First-principles data

We ran DFT-r2SCAN on GeTaO₄ [No. 63] and found that its unit cell volume is 691.7 Å³ and its number of formula units Z is 8. When Ni₃O₅H₄ [No. 12] is calculated with r2SCAN+U, the unit cell volume (Z = 4) is 392.2 Å³ and the volume per atom is 8.170 Å³. We ran DFT-r2SCAN on Cu₃CoLa₂ [No. 25] and found that its unit cell volume (Z = 1) is 122.9 Å³ and its volume per atom is 20.48 Å³. When Pt₂CoFe [No. 47] is calculated with SevenNet-0 (machine-learned potential), the unit cell volume is 54.06 Å³ and the number of formula units Z is 1. We ran DFT-r2SCAN on BeV₂P [No. 11] and found that its unit cell volume is 89.92 Å³ and its number of formula units Z is 2. When SnCdCu₂O₄ [No. 164] is calculated with PBE+D3(BJ), the unit cell volume is 103.3 Å³, the number of atoms in the cell is 8 and the volume per atom is 12.92 Å³. We ran r2SCAN+rVV10 on Ca₄PS₂ [No. 63] and found that its unit cell volume (Z = 4) is 699.7 Å³. We ran EAM (force field) on Pt₂Ta [No. 62] (remark: doubtful: it relaxed to a cell whose proportions differ from the given one's by over 8%) and found that its unit cell volume (12 atoms) is 197.5 Å³.